Ti2RuMo in P4/mmm by PBEsol → lowest optical phonon at the zone centre (negative if imaginary) 146.7 cm⁻¹, mean linear thermal expansion coefficient at 300 K 6.961 10⁻⁶/K, mean Grüneisen parameter at 300 K 1.648, heat capacity at constant pressure at 300 K 94.92 J/(mol K), entropy at 298.15 K 112.76 J/(mol K)
CaB2O4(I) (CaB2O4), element: Ca by a learned potential, harmonic, on a structure that the potential relaxed and DFT didn't → ratio of the lowest phonon gap's upper edge to its lower (1 if there is no gap) by a learned potential 1.11, zero-point energy by a learned potential 111.5 meV per atom, vibrational entropy at 298 K by a learned potential 102.9 J/(mol K), mean frequency of Ca's vibrations by a learned potential 213 cm⁻¹, root-mean-square displacement of Ca along one axis at 298 K by a learned potential 0.085 Å [lab value: standard entropy 104.85 J/(mol K) (single crystal, 298 K)]